Computed values

crystal	symmetry	case	method	remark	calculated E_g [eV]	lab value
MnCu2	P-3m1	(0001) surface, 12.5 Å film	r2SCAN	doubtful	0.00	-
Zn4AlVO8	P2/m	-	HSE06	-	1.76	-
potassium nitrate phase IV	Pnma	(001) plane strained biaxially by +3%	r2SCAN	-	3.45	-
ZrTiSi4	C2/m	(001) surface, 7.2 Å film	PBEsol	-	0.00	-
yttrium chromite	Pnma	-	r2SCAN+U	-	2.99	-
CaScO2Cl	C2/m	-	DD-r2SCANH	-	7.97	-
As2 Cu1 I1 Sb2	P-1	-	r2SCAN	-	0.17	-
Be1 S3 Zn2	P3m1	-	PBEsol	-	2.75	-
Be2 Mo1 N4 Zn1	I-4	-	HSE06	-	3.29	-
hawleyite (cadmium sulphide)	-	(001) plane strained biaxially by +4.5%	GW (G0W0 from PBE)	-	1.67	unstrained CdS (sphalerite, F-43m): band gap = 2.42 eV (298 K)
B2 O12 W3	Cm	-	HSE06	-	3.78	-
W3Si6C6N14	P-62m	-	HSE06	-	1.17	-
fluorite-type platinum dialuminide	-	-	r2SCAN+rVV10	-	0.00	band gap = 0 eV (a metal, no gap)
Ag1 F1 Sr1 Te1	P4/nmm	-	HSE06	-	2.29	-
Ca1 Na1 Sb1	Pnma	-	r2SCAN	-	1.67	-
Cs2 La1 Lu1 S4	P-3m1	-	HSE06	-	3.10	-
Ba3 Bi1 Cr1 O3	P6_3/m	-	r2SCAN	-	1.40	-
Be1 Cd1 S1 Se1	P3m1	-	rSCAN	-	2.40	-
KTiO2F	P4/mmm	-	r2SCAN	-	1.30	-
silicon diselenide	R3	-	r2SCAN	-	2.85	SiSe2 (phase not stated): band gap = 2.4 eV
Ba2Ag3Ge5	P-4m2	-	PBE	-	0.00	-
B1 Pd1	Fm-3m	-	r2SCAN	-	0.00	-
H6 Mg2 Os1	Fm-3m	(111) plane strained biaxially by -1.5%	GW (G0W0 from PBE)	-	4.68	-
rubidium tetrafluoroaluminate	Ima2	-	HSE06	-	9.44	-
Al2 Co1	Fm-3m	-	r2SCAN	-	0.00	-
Si2H2Te	Cmcm	-	HSE06	-	0.95	-
Ho2O3	P-3m1	-	HSE06	4f levels left out	5.91	Ho2O3 (Ia-3): band gap = 5.3 eV
α-gallium(III) nitride	-	(10-10) facet, thickness t = 8.3 Å	r2SCAN	-	2.01	bulk GaN (P63mc): band gap = 3.5 eV (bulk)
monoclinic perovskite PrNiO3	-	-	HSE06	4f levels left out	2.28	-
Cs1 Cu1 O1	Cmcm	-	r2SCAN+rVV10	-	1.18	-
Ga2 Y1	P6/mmm	(11-20) plane strained biaxially by -0.75%	LDA	-	0.00	unstrained Ga2 Y1 (C32, P6/mmm): band gap = 0 eV (a metal, no gap)
Na1 Se2 Y1	R-3m	-	HSE06	-	2.71	-